[r2SCAN+rVV10] Bi8Au2Rh3 [Cmmm]: reflectance (450 nm) = 56 %, reflectance (550 nm) = 58 %, reflectance (633 nm) = 60 %, reflectance (650 nm) = 61 %
[r2SCAN meta-GGA] InCu2Pt3 [Cmmm]: reflectance (450 nm) = 57 %, reflectance (550 nm) = 54 %, reflectance (633 nm) = 58 %, reflectance (650 nm) = 58 %
[r2SCAN meta-GGA] GaMn4Ti5 [P4/mmm]: reflectance (450 nm) = 52 %, reflectance (550 nm) = 53 %, reflectance (633 nm) = 54 %, reflectance (650 nm) = 54 %
[r2SCAN meta-GGA] Ni2GeP [Pbcm]: reflectance (450 nm) = 46 %, reflectance (550 nm) = 58 %, reflectance (633 nm) = 61 %, reflectance (650 nm) = 62 %
[r2SCAN meta-GGA] Ca3PdZn8 [R-3m]: reflectance (450 nm) = 66 %, reflectance (550 nm) = 75 %, reflectance (633 nm) = 74 %, reflectance (650 nm) = 73 %
[r2SCAN meta-GGA] AgZnAl6 [Amm2]: reflectance (450 nm) = 84 %, reflectance (550 nm) = 81 %, reflectance (633 nm) = 83 %, reflectance (650 nm) = 83 %
[r2SCAN meta-GGA] AlNb2Sc [P4/mmm]: reflectance (450 nm) = 57 %, reflectance (550 nm) = 55 %, reflectance (633 nm) = 59 %, reflectance (650 nm) = 59 %
[r2SCAN meta-GGA] SnNi4Ca2Sb3 [P-4m2]: reflectance (450 nm) = 34 %, reflectance (550 nm) = 40 %, reflectance (633 nm) = 48 %, reflectance (650 nm) = 49 %